| compound | symmetry | system | theory | remark | result | expt. |
|---|---|---|---|---|---|---|
| Ca2H3Cl | P-3m1 | - | r²SCAN with spin–orbit coupling | - | spin splitting of the valence band 0.00 meV; valence-band spin-splitting strength α$_{v}$ 0.00 eV Å; conduction-band spin splitting 0.00 meV; k-linear conduction-band spin-splitting coefficient 0.00 eV Å | - |
| Cs1 S2 Sc1 | R-3m | - | PET-MAD-S 1.6 (machine-learned potential) | - | lowest Γ-point phonon frequency excluding acoustic modes (imaginary reported as negative) 67.22 cm^-1 | - |
| Br4 Cs2 I2 Th1 | I4/mmm | - | PET-OMat-S (machine-learned potential) | - | atomic volume 46.7 A^3/atom | - |
| diamond cubic Si | Fd-3m | Al on Si's site next to S on Si's site | DFT (r2SCAN) | - | E$_{bind}$ (energy cost of separating the pair) for (Al$_{\mathrm{Si}}$–S$_{\mathrm{Si}}$)$^{•}$ from Al$_{\mathrm{Si}}$′ + S$_{\mathrm{Si}}^{••}$ 1.59 eV; E$_{bind}$ (energy cost of separating the pair) for (Al$_{\mathrm{Si}}$–S$_{\mathrm{Si}}$)$^{×}$ from Al$_{\mathrm{Si}}$′ + S$_{\mathrm{Si}}^{•}$ 1.22 eV | - |
| Ni1 Sc1 | Pm-3m | - | DFT (LDA) | - | density of states within about 0.2 eV of the Fermi energy 0.627 states/eV per atom; avg. Fermi velocity v$_{F}$ 6.219 10⁵ m/s | - |
| In4 Pd1 Zn1 | P4/mmm | - | DFT (r2SCAN) | - | density of states within about 0.2 eV of the Fermi energy 0.353 states/eV per atom; ħω_p (directional average) 7.260 eV; ω$_{p}$ (basal plane) 7.311 eV; Drude plasma energy ħω_p along the c axis 7.158 eV; orientation-averaged ρλ product 11.24 10⁻¹⁶ Ω m²; ρ$_{0λ}$ within the basal plane 11.10 10⁻¹⁶ Ω m² | - |
| Cu2ZnSnS4 | Pmn21 | (210) surface, ending in Cu2ZnSnS4 over Cu2ZnSnS4, from the bulk band edges | hybrid DFT (HSE06) | - | surface IP 5.87 eV | Cu2ZnSnS4 (I-4): surface ionisation energy = 5.28 eV (single crystal, XPS) |
| C$_{20}$H$_{20}$F$_{6}$O$_{4}$PS$_{12}$ | P-1 | under uniaxial strain of +1.5% in the [010] direction | vdW-DF-cx | - | calculated band gap 0.00 eV | - |
| B1 Co5 Si2 | I4/mcm | single gold impurity atom | DFT (r2SCAN) | - | gold heat of solution 2.17 eV; E$_{sol}$(Au) at the solubility limit 2.17 eV; Au solute misfit volume ΔV 9.7 Å³ | - |
| Al5 Ir6 Zn1 | Cmmm | - | DFT (LDA) | doubtful: it includes the strain energy of another functional's geometry | E$_{form}$ -0.88 eV/atom | - |
| TiMnSb | P4/nmm | - | hybrid DFT (HSE06) | - | density of states within about 0.2 eV of the Fermi energy 0.248 states/eV per atom | - |
| B1 Ni2 Pd3 | P4$_{3}$32 | - | DFT (r2SCAN) | - | atomic volume 12.4 A^3/atom | - |
| Ga1 N3 Sc2 | I4/mmm | under biaxial strain of +2% in the (001) plane | DFT (r2SCAN) | - | atomic volume 11.1 A^3/atom | - |
| Co2 Rh1 Ti1 | P4/mmm | - | r²SCAN+SOC | doubtful: a missing or small moment may come from starting with too little spin, or none | density of states within about 0.2 eV of the Fermi energy 1.056 states/eV per atom | - |
| A15 V$_{3}$Sn | - | under biaxial strain of +0.5% in the (001) plane | DFT-PBEsol | - | lowest Γ-point phonon frequency excluding acoustic modes (imaginary reported as negative) 90.31 cm^-1 | - |
| C$_{8}$H$_{22}$I$_{6}$N$_{2}$ | P-1 | - | r²SCAN+rVV10 | - | splitting of the top two valence bands 0.03 eV | - |
| RbAuInCl6 | C2 | - | r²SCAN+rVV10 | - | electron density-of-states effective mass 8.4 m0; effective DOS N$_{c}$ (T = 300 K) 6.1e+20 cm^-3; separation between the lowest conduction band and the next one of the same spin 1.80 eV; valence-band hole effective mass 24 m0; density of states effective mass of holes 14 m0; valence band effective density of states N$_{v}$ at 300 K 1.2e+21 cm^-3 | - |
| Ge2 Pb1 Si1 | Pmm2 | - | MACE-MPA-0 (machine-learned potential) | - | atomic volume 26.5 A^3/atom | - |
| Ba1 Bi2 Mg1 Sr1 | Cmc2$_{1}$ | - | HSE06 with spin–orbit coupling | - | thermoelectric power of the undoped crystal parallel to the c axis at 300 K 448 μV K⁻¹; thermoelectric power of the undoped crystal parallel to the c axis at 600 K 217 μV K⁻¹; thermoelectric power of the undoped crystal parallel to the c axis at 900 K 137 μV K⁻¹ | - |
| WO$_{3}$ (tungsten(VI) oxide) | P2$_{1}$/c | carbon substitutional on tungsten (C$_{\mathrm{W}}$) | r²SCAN with HSE06 band edges | - | zero-phonon line for electron capture in charge state -1 1.81 eV; average vibrational quantum for electron capture by a centre of charge -1 90 meV; classical electron capture barrier for charge state -1 0.15 eV; emission peak energy for radiative electron capture in charge state -1 0.79 eV; spectral width of the emission at T = 300 K (e⁻ capture, initial q = -1) 0.74 eV | - |
| Nb2Ni7 | C2/m | - | DFT (r2SCAN) | - | atomic volume 11.9 A^3/atom | - |
| Pd1 Pt5 Zr2 | Pbam | - | DFT (r2SCAN) | - | Zr 4d electron count per atom (filled states) 2.9; Zr 4d-band center vs. E$_{F}$ (occupied states) -4.58 eV; Pd 4d electron count per atom (filled states) 9.2; Pd 4d-band center vs. E$_{F}$ (occupied states) -4.19 eV; Pt 5d electron count per atom (filled states) 9.0; Pt 5d-band center vs. E$_{F}$ (occupied states) -4.47 eV | - |
| Br5 Ca1 In1 Tl2 | Cmc2$_{1}$ | - | r²SCAN+rVV10 | - | formation energy relative to the convex hull 67 meV atom⁻¹; atomisation energy per atom 3.19 eV/atom; volumetric mass density 5.09 g/cm³; spin-orbit-corrected formation energy per atom -1.260 eV/atom | - |
| ZnUO$_{4}$ (zinc uranate) | P2$_{1}$/c | lithium substitutional on zinc (Li$_{\mathrm{Zn}}$) | r²SCAN, against HSE06's band edges | - | dopant acceptor level above the VBM 0.57 eV | - |
| Mn3Al10 | P63/mmc | Co substituting for Al (12-fold site), 1 in 20 | vdW-DF2 | - | density of states within about 0.4 eV of the Fermi energy 0.603 states/eV per atom; spin polarization near the Fermi level 8.96 %; cell spin magnetic moment 2.064 Bohr magnetons; largest local spin magnetic moment μ$_{spin}$ 0.418 Bohr magnetons | - |
| Ag2 Ba1 Bi2 | P4/nmm | - | r²SCAN+rVV10 | - | calculated band gap 0.00 eV | - |
| antifluorite Rb2Se | Fm-3m | - | r²SCAN+rVV10 | - | average frequency weighted by the Rb partial VDOS 71 cm^-1; average frequency weighted by the Se partial VDOS 92 cm^-1 | - |
| ordered Mg$_{0.25}$Cd$_{0.25}$Zn$_{0.5}$Se | Pmm2 | neutral missing selenium atom (V$_{\mathrm{Se}}$) (next to 2 Cd and 2 Zn), 32-atom simulation cell, with respect to the elemental phases | MACE-MPA-0 (machine-learned potential) | - | E$_{form}$ 2.97 eV | - |
| TiGeSe6 | C2/m | - | r²SCAN+rVV10 | - | electron density-of-states effective mass 0.32 m0; effective DOS N$_{c}$ (T = 300 K) 4.5e+18 cm^-3; gap to the next-higher conduction band 0.28 eV; valence-band hole effective mass 0.78 m0; density of states effective mass of holes 1.7 m0; valence band effective density of states N$_{v}$ at 300 K 5.6e+19 cm^-3 | - |
| Ga2 Ru1 Zn1 | P4/mmm | - | GAM | - | density of states within about 0.2 eV of the Fermi energy 0.503 states/eV per atom; avg. Fermi velocity v$_{F}$ 4.989 10⁵ m/s | - |
| ordered Mg$_{0.5}$Zn$_{0.5}$Te | I-42d | interstitial hydrogen atom (H$_{\mathrm{i}}$) | DD-RSH-CAM | - | trap level E$_{t}$ − E$_{v}$ (+1/−1) 1.50 eV; trap depth E$_{c}$ − E$_{t}$ (+1/−1) 1.85 eV | - |
| Li3As | Fm-3m | - | hybrid DFT (HSE06) | - | calculated band gap 1.81 eV | - |